DFT results

* Mo$_{3}$Ti$_{2}$Si$_{4}$ [P2$_{1}$/c]: PET-OMAD-S (machine-learned potential) cell volume 260.7 Å³, number of atoms in the cell 18, volume per atom 14.48 Å³
* MoNi5 [P-62m]: HISS cell volume 65.63 Å³, number of atoms in the cell 6
* AgSc$_{2}$KSe$_{4}$ [P2/m]: PET-MAD-S 1.6 (machine-learned potential) cell volume 193.9 Å³, number of atoms in the cell 8
* BaOsF6 [R-3m]: DFT (r2SCAN) cell volume (hexagonal axes, 24 atoms) 354.6 Å³
* NiTlCsSe$_{2}$ [Imm2]: hybrid DFT (HSE06) cell volume (10 atoms) 297.6 Å³
* Mg$_{5}$Bi$_{4}$Y$_{15}$AsSe$_{15}$ [P4/mmm]: r2SCAN+rVV10 cell volume 1010 Å³, number of atoms in the cell 40
* cubic Laves phase Ir$_{2}$Th: DFT-PBEsol cell volume (Z = 8) 441.9 Å³, volume per atom 18.41 Å³
* Zn2CdHg3Te6 [Cm]: SevenNet-l3i5 (machine-learned potential) cell volume (Z = 2) 823.9 Å³
* IF5 [P4]: vdW-DF-cx cell volume 158.9 Å³, number of formula units Z 1
* RaBaSn2O6 [P4/mmm]: DFT (r2SCAN) cell volume (Z = 1) 143.5 Å³
* AlRbSiO$_{4}$ [P6$_{3}$]: DFT-PBE cell volume 219.5 Å³, number of formula units Z 2
* Ba2Ru2N3F3 [Fmm2]: DFT-PBE cell volume 782.4 Å³, number of atoms in the cell 40, volume per atom 19.56 Å³